Formula & Symmetry & Functional & Result \\
\hline
HfTi5Si4 & P4/m & mBEEF & cell volume V 154.1 Å³; number of formula units Z 1; volume per atom 15.41 Å³ \\
MgLu & P-6m2 & PET-MAD-S 1.6 (machine-learned potential) & volume of the unit cell 52.21 Å³; number of formula units Z 1 \\
sulvanite Cu3VS4 & P-43m & r2SCAN+rVV10 & cell volume V (8 atoms) 152.0 Å³; volume per atom 19.00 Å³ \\
hexagonal MnO2 & #176 & r2SCAN+U & conventional cell volume (Z = 6) 184.9 Å³; volume per atom 10.27 Å³ \\
Nb2PdSi2 & Immm & r2SCAN+SOC & unit cell volume 152.1 Å³; number of formula units Z 2 \\
tetragonal SSb2Sc2SrZr2 & #139 & r2SCAN & conventional cell volume (16 atoms) 386.2 Å³; volume per atom 24.14 Å³ \\
orthorhombic BrCCe2N3 & #65 & r2SCAN & cell volume V 505.4 Å³; number of atoms in the cell 28 \\
tetragonal CFeGaLu2 & #123 & HISS & volume of the unit cell (Z = 1) 82.49 Å³ \\